Crystal	Space group	Case	Method	Remark	Result
InGa7As8	F-43m	C_{As} defect, reduced coordinates (0.13, 0.13, 0.13), position 16e	HSE06	-	(0/-) CTL above the VBM 0.03 eV; (0/-) CTL below the CBM 1.02 eV
C3BrN	P21/m	3 GPa	PBEsol+D3	-	lowest zone-center optical phonon frequency (negative if imaginary) 65.34 cm-1
K2P2S6	Immm	negative charge carriers (e⁻)	r2SCAN+SOC	-	Seebeck coefficient (1e+18 cm⁻³ doping, 600 K) -654 μV K⁻¹; Seebeck coefficient (1e+19 cm⁻³ doping, 600 K) -456 μV K⁻¹; Seebeck coefficient (1e+20 cm⁻³ doping, 600 K) -261 μV K⁻¹; Seebeck coefficient (1e+21 cm⁻³ doping, 600 K) -84 μV K⁻¹
BaLaMgSbO6	F-43m	negative charge carriers (e⁻)	r2SCAN+SOC	The electrons are so heavy that they may hop rather than move in bands, which the calculation assumes	Seebeck coefficient (1e+18 cm⁻³ doping, 600 K) -942 μV K⁻¹; Seebeck coefficient (1e+19 cm⁻³ doping, 600 K) -744 μV K⁻¹; Seebeck coefficient (1e+20 cm⁻³ doping, 600 K) -545 μV K⁻¹; Seebeck coefficient (1e+21 cm⁻³ doping, 600 K) -346 μV K⁻¹
PuBrF6	C2/m	-	r2SCAN+rVV10	-	mean Bader atomic volume of plutonium 14.7 Å³; mean Bader atomic volume of bromine 32.5 Å³; mean Bader atomic volume of fluorine 14.8 Å³
cadmium carbodiimide	R-3m	-	PBEsol	-	optical absorption threshold at 10 per micron 3.870 eV; R at 589 nm 15.99 %; real refractive index (589 nm) 2.332; extinction coefficient at 589 nm 0.000; real refractive index (193 nm) 1.975; extinction coefficient at 193 nm 1.194
CaRu2As2	I4/mmm	-	r²SCAN	-	atomic volume 18.1 Å³/atom
Bi3SbO7	C2221	-	r²SCAN	-	electron DOS effective mass 0.61 mₑ; effective density of states in the conduction band at 300 K 1.2e+19 per cm³; energy separation to the next conduction band 0.27 eV; hole effective mass m_h* 2.2 mₑ; hole DOS effective mass 3.9 mₑ; N_v at 300 K 1.9e+20 per cm³
La4GeBiS2	P2/m	-	r2SCAN+rVV10	-	occupied Ge 4p band centre relative to E_F -1.22 eV; 6s orbital population per Bi atom (occupied states) 1.5; occupied Bi 6s band centre relative to E_F -10.63 eV; 6p orbital population per Bi atom (occupied states) 3.6; occupied Bi 6p band centre relative to E_F -2.09 eV; 3p orbital population per S atom (occupied states) 4.6
Al6Ge5	R-3c	Ga on Ge's site, site 18e at 0.35 0 0.25	HSE06	-	(0/-) CTL above the VBM 0.00 eV; (0/-) CTL below the CBM 0.83 eV
CrCoNiRh	Pmmm	-	r²SCAN	-	g(E_F) 0.67 per eV per atom
Ti4P3	I-43d	neutral V_{Ti} defect, 28-atom simulation cell	r2SCAN+rVV10	-	density of states within about 0.4 eV of the Fermi energy 0.595 states/eV per atom
Bi4SeS2	R-3m	-	r2SCAN+rVV10	-	mean Bader atomic volume of bismuth 29.2 Å³; mean Bader atomic volume of selenium 29.9 Å³; mean Bader atomic volume of sulfur 28.6 Å³
C11H9ClCuN9	P21/m	-	r2SCAN+rVV10	-	∂E_g/∂p -61.2 meV/GPa; computed hydrostatic deformation potential of the gap (dE_g/dlnV) 1.02 eV; computed change in the smallest direct energy gap per unit volumetric strain 0.80 eV; inverse volume compressibility 16.7 GPa
Ag2NbO3	C2/m	-	r²SCAN	-	ΔH_f -1.64 eV/atom
Sc5Al	Cmmm	(010) surface plane, outermost layer Sc, subsurface Sc and ScAl	r²SCAN	-	local moment on the scandium atoms nearest the surface 0.01 μB